Calculated properties

At the SOGGA level, Gd₂S₂Te in No. 164 shows a unit cell volume of 129.0 Å³, a number of atoms in the cell of 5 and a volume per atom of 25.80 Å³.
According to r²SCAN-L, GeN₂Nb₄P in No. 187 has a unit cell volume of 111.1 Å³ and a number of formula units Z of 1.
At the PBEsol level, C₂Ga₁₃ in No. 166 shows a unit cell volume (hexagonal axes, Z = 3) of 893.9 Å³ and a volume per atom of 19.86 Å³.
At the PBEsol level, C₅Hf₂Ta₃ in No. 139 shows a unit cell volume of 228.4 Å³ and a number of formula units Z of 2.
According to PBE, InSc₆Ti in No. 187 has a unit cell volume (8 atoms) of 184.5 Å³.
At the PBE level, InGaSb2 in P3m1 shows a unit cell volume of 133.0 Å³ and a number of atoms in the cell of 4.
At the r²SCAN level, Hg₆S₂SeTe₃ in No. 157 shows a unit cell volume (12 atoms) of 375.4 Å³ and a volume per atom of 31.28 Å³.
According to r²SCAN+rVV10, AlFe in No. 74 has a unit cell volume (Z = 4) of 101.1 Å³.